Simulation summary

Task: estimate the r²SCAN+rVV10 result for tetragonal RbKPbBr4 [No. 107].
Answer: ΔH_f -1.51 eV atom⁻¹